When Pr2SbO5F (P21/c, monoclinic) is calculated with r2SCAN shifted to the HSE06 gap (remark: 4f levels left out), the energy at which direct absorption first reaches 1 per micrometre is 5.84 eV, the computed E_onset − E_g is 0.25 eV, the energy at which direct absorption first reaches 10 per micrometre is 6.06 eV, the direct contribution to the absorption coefficient at 589 nm is 0.00 per μm and the photovoltaic efficiency limit of a 0.5 μm film from direct optical transitions is 0.0 %.
We ran r2SCAN+U shifted to the HSE06 gap on FeSbO4 (I-4m2) and found that its energy at which direct absorption first reaches 1 per micrometre is 4.27 eV, its computed E_onset − E_g is 0.23 eV, its energy at which direct absorption first reaches 10 per micrometre is 4.32 eV, its direct contribution to the absorption coefficient at 589 nm is 0.00 per μm and its photovoltaic efficiency limit of a 0.5 μm film from direct optical transitions is 0.0 %.
When V2O11Se2 (C2/c, monoclinic) is calculated with r2SCAN shifted to the HSE06 gap, the energy at which direct absorption first reaches 1 per micrometre is 3.88 eV, the computed E_onset − E_g is 0.14 eV, the energy at which direct absorption first reaches 10 per micrometre is 4.09 eV, the direct contribution to the absorption coefficient at 589 nm is 0.00 per μm and the photovoltaic efficiency limit of a 0.5 μm film from direct optical transitions is 0.2 %.
We ran r2SCAN shifted to the HSE06 gap on Li8PdO6 (R-3) and found that its energy at which direct absorption first reaches 1 per micrometre is 3.62 eV, its computed E_onset − E_g is 0.10 eV, its energy at which direct absorption first reaches 10 per micrometre is 3.86 eV, its direct contribution to the absorption coefficient at 589 nm is 0.00 per μm and its photovoltaic efficiency limit of a 0.5 μm film from direct optical transitions is 0.9 %.